DFT results

Formula; Symmetry; Method; Result
TiO2 (titania); P6_222, no. 180; PBE; "unit cell volume 181.8 Å³; number of formula units Z 3"
ordered Zr0.5Ti0.5Ni3; Cmmm, no. 65; r2SCAN+rVV10; "unit cell volume 193.0 Å³; number of atoms in the cell 16"
NbZrSr2Rb4O7N; P1, no. 1; r2SCAN+rVV10; "unit cell volume (16 atoms) 329.9 Å³; volume per atom 20.62 Å³"
Ta7Co; Pm-3; OFR2; unit cell volume (Z = 1) 136.5 Å³